Computed values

| compound | symmetry | system | functional | remark | result |
|---|---|---|---|---|---|
| orthorhombic SnZrNiS3 | Cmcm | - | r²SCAN+rVV10 | - | ε2^inter(0.5 eV) 3.6; ε2^inter(0.75 eV) 2.4; ε2^inter(1 eV) 2.4; ε2^inter(1.25 eV) 4.0; ε2^inter(1.5 eV) 7.7; ε2^inter(2 eV) 19 |
| triclinic NaEu(C2O4)(SO3)·3H2O(001) surface | P-1 | C termination above OH | r²SCAN+rVV10 | - | outward relaxation of surface C atoms relative to the slab center 0.20 angstrom |
| InHf2C MAX phase | P63/mmc | free holes | r²SCAN+SOC | The undoped crystal's own electrons and holes change the coefficient by 10 μV/K or more up to 10²¹ per cm³ at 300 K, up to 10²¹ at 600 K and up to 10²¹ at 900 K, and the second set's often at heavier doping and lower temperature too. Those values hang on the overlap, and on giving electrons and holes the same relaxation time. r2SCAN can close a real gap | Seebeck coefficient at 600 K and a carrier concentration of 1e+18 cm⁻³ 4 uV/K; Seebeck coefficient at 600 K and a carrier concentration of 1e+19 cm⁻³ 4 uV/K; Seebeck coefficient at 600 K and a carrier concentration of 1e+20 cm⁻³ 4 uV/K; Seebeck coefficient at 600 K and a carrier concentration of 1e+21 cm⁻³ 5 uV/K |
| triclinic TeBr2 | P1 | - | r²SCAN shifted to the HSE06 gap+SOC | - | theoretical offset of the absorption onset above the band gap 0.03 eV; direct absorption onset at α = 10 μm⁻¹ 1.86 eV; direct optical absorption coefficient α at λ = 589 nm 21 per μm; ideal solar cell efficiency for a 0.5 μm thick absorber with direct absorption only 29.5 % |
| tetragonal ordered Sr2Cd0.5Zn0.5 | P4/mmm | - | r²SCAN | - | formation energy -0.2 eV/atom |
| monoclinic Pt4La3As2 | C2/m | - | r²SCAN | - | density of electronic states at εF 0.34 per eV per atom |
| cubic Ag2YLa | Fm-3m | - | HSE | - | theoretical band gap 0.0 eV |
| SrPbS2 | R-3m | (10-14) surface | r²SCAN+rVV10 | - | surface energy γ 0.5 J m-2 |